Simulation summary

formula  space group  case  functional  calculated band-gap energy [eV]
La8Al2Sn  Immm, #71  -  r²SCAN  0.00
Ni2GeSe3  Cc, #9  -  HSE06  0.00
La2Y2NiBi3S  R3m  -  r2SCAN+rVV10  0.00
La4Rh  Pm, #6  -  r²SCAN  0.00
Pt3SeS3Te2  P3m1, #156  P3m1-type order, 67% pairs of dissimilar atoms  r2SCAN+D3(BJ)  0.00
LaPuO2I2  P4mm, #99  -  HSE06  2.96
Cs3Pb2(CO3)3I  C2/m, #12  -  HSE06  4.38
Sr4TeS3  R-3m, #166  -  r2SCAN+rVV10  1.80
Hg2Mg3SSe4  R3m, #160  under uniaxial strain of +2.4% in the [0001] direction  HSEsol  0.88
Pb2LuAl3O8  Pn-3m, #224  -  HSE06  4.06
CuGeAsSe  Pmn21, #31  -  HSE06  0.34
WNi  P4/mmm, #123  fixed WIr cell  PBEsol  0.00
Ir7Pb  Fm-3m  -  PBEsol  0.00
CaIn2SnO6  R3, #146  biaxially strained by -0.75% in the (10-10) plane  HISS  4.36
Au2SiS3  Pnnm, #58  -  HSE06  2.06
Pd3Pt3GeSi2  P-6, #174  -  r²SCAN  0.00